DFT results

Compound & Symmetry & Method & Shortest Y–Ag bond length [Å] & Shortest Y–Cu bond length [Å] \\
\hline
Y3CuAg & Cmcm & r2SCAN & 3.06 & 3.06 \\